First-principles data

r2SCAN gives tetragonal AgBa₅Mg₄ (P4/mmm, #123) a color coordinate L* of 76, a CIE a* of -6, a CIELAB b* (+ yellow, − blue) of -3 and a CIELAB chroma of 6.

r2SCAN+rVV10 predicts that Li3(TeO3)(OH) (P21/m) has an energy above the convex hull of 0.0 meV atom⁻¹, a crystal binding energy relative to isolated atoms of 4.11 eV/atom, a ρ of 3.48 g cm⁻³ and a heat of formation with spin-orbit effects included of -1.756 eV/atom.